Computed values

Task: estimate the r2SCAN result for defect chalcopyrite CdAl2Se4.
Answer: cell volume 364.6 Å³ and number of atoms in the cell 14

Task: estimate the HSE06 result for Cu2InAlSe2S2 in No. 1.
Answer: volume of the unit cell 173.2 Å³ and number of atoms in the cell 8

Q: What does r2SCAN+rVV10 give for simple cubic Sn?
A: The cell volume V (1 atom) is 28.06 Å³.

Q: What does r2SCAN+rVV10 give for diamond (C)?
A: The conventional cell volume is 45.15 Å³, the number of atoms in the cell is 8 and the volume per atom is 5.644 Å³.

Q: What does SevenNet-l3i5 (machine-learned potential) give for RhSn in No. 62 (remark: doubtful: it relaxed to a cell whose proportions differ from the given one's by over 8%)?
A: The unit-cell volume (8 atoms) is 152.4 Å³.

Task: estimate the LDA result for TiNbC2 in P-6m2.
Answer: volume of the unit cell 48.73 Å³ and number of formula units Z 1

Task: estimate the PBE+D3(BJ) result for TaW2SnSe3S5 in No. 156.
Answer: volume of the conventional unit cell (12 atoms) 237.4 Å³ and volume per atom 19.78 Å³

Q: What does PBEsol give for Li2NbSbO6 in No. 146?
A: The cell volume (hexagonal axes, 30 atoms) is 337.0 Å³ and the volume per atom is 11.23 Å³.

Q: What does r2SCAN give for ScTaC in Pmmn?
A: The unit cell volume is 92.64 Å³ and the number of atoms in the cell is 6.

Q: What does revTPSS give for MgLaAu2Zn2 in P-3m1?
A: The unit cell volume is 118.8 Å³ and the number of formula units Z is 1.

Task: estimate the PET-OMat-S+D3(BJ) (machine-learned potential) result for C5H10N2Te2 in No. 15.
Answer: volume of the conventional unit cell 797.5 Å³ and number of atoms in the cell 76

Q: What does r2SCAN+rVV10+SOC give for SrAuZn2Ga in No. 107?
A: The unit cell volume is 202.9 Å³ and the number of atoms in the cell is 10.

Q: What does r2SCAN give for Mn2CoH7 in No. 166?
A: The volume of the conventional unit cell (hexagonal axes, Z = 3) is 251.7 Å³.

Task: estimate the r2SCAN result for cubic BaSnO3 in Pm-3m.
Answer: unit cell volume (Z = 1) 70.74 Å³ and volume per atom 14.15 Å³

Q: What does r2SCAN+rVV10 give for ThTe in No. 221?
A: The cell volume is 56.86 Å³, the number of atoms in the cell is 2 and the volume per atom is 28.43 Å³.

Task: estimate the HSE06 result for NaIn(CO3)2 in No. 60.
Answer: cell volume V (Z = 4) 475.6 Å³

Q: What does PET-OMat-S (machine-learned potential) give for CaTa2O6 in No. 136?
A: The unit-cell volume (18 atoms) is 232.1 Å³ and the volume per atom is 12.90 Å³.

Q: What does rev-vdW-DF2 give for FeAs in No. 109?
A: The cell volume (8 atoms) is 111.0 Å³ and the volume per atom is 13.88 Å³.

Q: What does LDA give for CsZnP in No. 194?
A: The unit cell volume is 157.8 Å³ and the number of formula units Z is 2.

Task: estimate the r2SCAN+rVV10 result for AcMgSnH in P4/nmm.
Answer: unit cell volume 181.8 Å³ and number of formula units Z 2

Task: estimate the LDA result for MgCdZn2O4 in No. 156.
Answer: conventional cell volume 100.5 Å³, number of atoms in the cell 8 and volume per atom 12.57 Å³

Q: What does r2SCAN give for Mo3C2P in No. 155?
A: The unit cell volume (hexagonal axes) is 212.7 Å³ and the number of atoms in the cell is 18.

Q: What does vdW-DF3-opt2 give for Ba2SrBr6 in P-62m?
A: The unit cell volume (Z = 1) is 285.0 Å³.

Q: What does r2SCAN+SOC give for C4H24F12N12Zr2 in No. 2 (remark: doubtful: the cell may not be fully relaxed)?
A: The volume of the conventional unit cell is 560.6 Å³ and the number of formula units Z is 1.

Q: What does r2SCAN give for V3Rh2 in No. 139?
A: The unit cell volume is 134.9 Å³ and the number of atoms in the cell is 10.

Task: estimate the OFR2 result for ZrTi5O8 in No. 65.
Answer: conventional cell volume 286.2 Å³, number of atoms in the cell 28 and volume per atom 10.22 Å³

Q: What does PBE give for Pt2Mo-type VNi2 in Immm?
A: The cell volume is 68.71 Å³ and the number of formula units Z is 2.

Task: estimate the r2SCAN+U+rVV10 result for K3Cu2MnBr9 in No. 164.
Answer: volume of the conventional unit cell (Z = 1) 407.2 Å³ and volume per atom 27.15 Å³

Task: estimate the r2SCAN result for Pr2MgNi2 in No. 127.
Answer: cell volume V 221.8 Å³, number of formula units Z 2 and volume per atom 22.18 Å³

Task: estimate the r2SCAN result for RbScF4 in P4/mmm.
Answer: conventional cell volume (Z = 1) 108.2 Å³

Task: estimate the PBEsol result for TiNiGe in No. 62.
Answer: cell volume V 162.1 Å³ and number of formula units Z 4

Task: estimate the HISS result for RhP in No. 194.
Answer: volume of the conventional unit cell 56.10 Å³ and number of atoms in the cell 4